Computed values

formula, symmetry, case, theory, remark, net magnetization [μB/atom], expt.
InNi12Zr3, #115, -, r²SCAN, the magnetic order is undecided, 0.05, -
Zn3La2Ge, #69, -, r²SCAN, -, 0.14, -
Co2FeW, #123, -, r²SCAN, -, 0.49, -
Rb3Ce3InSe8, R-3m, -, r²SCAN+rVV10, -, 0.13, -
Ir3MnLa2As4, #115, -, SOGGA, -, 0.34, -
VCo6Ge6, P6/mmm, -, r²SCAN+rVV10, -, 0.64, -
ZrMg2, #139, -, r²SCAN, -, 0.00, -
C14 ScMn2, P63/mmc, -, vdW-DF2, in its own antiferromagnetic order, 0.00, -
Mn3MoO6, Ia-3, -, r²SCAN+U, -, 1.50, -
IrRu2O6, #14, -, r²SCAN, -, 0.00, -
Bi2ZnSc6, #189, -, r²SCAN, -, 0.68, -
MoScO4, #60, -, r²SCAN+U, -, 0.00, -
HfRb4Se4, #137, -, r²SCAN+rVV10, -, 0.00, -
NiGeO3, #148, "(0001) face, d_slab = 4.5 Å", r²SCAN, -, 0.40, -
rock-salt GdN, -, -, LDA, -, 3.50, saturation moment per atom = 3.5 μB
cementite-type Cr3C, -, -, r²SCAN, -, 0.01, -
Sc2CSb, #166, -, r²SCAN, -, 0.00, -
NaCa2MoF8, Cmmm, -, r²SCAN+U, -, 0.25, -
NiZn3Te5, #143, -, r²SCAN+rVV10, the magnetic order is undecided, 0.01, -
Ga2BeTe4, #82, -, r²SCANh, -, 0.00, -
Sb2SiO5, #15, -, r²SCAN+rVV10, -, 0.00, -
AgSc5, #8, -, r²SCAN, -, 0.00, -
Ga2ZnIr2Co2Fe, #115, -, HSE06, -, 0.80, -
AlFe2Hf, #225, "uniaxial [110] strain of +2%, laterally clamped", PBEsol, -, 0.23, -
Zn5Cu4Ru, #47, -, r²SCAN, -, 0.00, -
InMn2Rh3, P4/mmm, +1.6% uniaxial strain along [001], LDA (VWN), -, 1.37, -
Pd4MnH, #123, -, r²SCAN, the magnetic order is undecided, 0.00, -
Nb6Ta3Zr6NaN12S6, #189, -, r²SCAN, -, 0.00, -
Zn4FeSc2Ge2, #139, keeping the Sc2FeAl4Ge2 lattice, LAK, -, 0.27, -
Ni2CoNb, #123, -, r²SCAN, -, 0.00, -
V2MnO5, #63, -, r²SCAN+U, -, 0.00, -
Mn2As2O7, #12, -, r²SCAN+U, -, 0.00, -